Calculated properties

Q: What does r²SCAN+rVV10 give for UBa2Rb3Se6 [C2/m]?
A: The total moment μ_tot is 0.00 μB per formula unit.

Task: estimate the r²SCAN+rVV10 result for RuSn2Te2 [P2_1].
Answer: total spin moment per formula unit 0.00 μB

Task: estimate the DFT (r2SCAN) result for Zn2Ni9La [P4/mbm].
Answer: net moment m per formula unit 4.52 μ_B

Task: estimate the DFT (r2SCAN) result for Al3BC [P6_3/mmc].
Answer: total magnetic moment per formula unit 0.00 μB

Q: What does r²SCAN+rVV10 give for Sc3SiSe2 [P-3m1]?
A: The magnetic moment is 0.00 μB per formula unit.

Task: estimate the DFT (PBEsol) result for Mn2Ca3O5 [Immm] (remark: another spin order may be lower).
Answer: total spin moment 6.39 μB/formula unit

Task: estimate the DFT (PBE) result for Mn2PrSi2 [I4/mmm] (remark: 4f moments left out).
Answer: total magnetic moment 0.00 μB per formula unit

Task: estimate the r²SCAN+rVV10 result for In3TlSe4 [I422].
Answer: total spin moment 0.00 μB/formula unit

Task: estimate the B3LYP result for tetragonal Nb5Ge3.
Answer: magnetic moment 0.00 μB per formula unit

Task: estimate the DFT (PBE) result for VOBr2 [Imm2].
Answer: net magnetic moment 0.00 μB per formula unit

Task: estimate the DFT (r2SCAN) result for Pt3ThLa2Ge3 [Amm2].
Answer: net magnetic moment 0.00 μB per formula unit

Task: estimate the DFT (PBEsol) result for RhMnB2P2 [Pm] (remark: another spin order may be lower).
Answer: net magnetic moment 1.91 μB/formula unit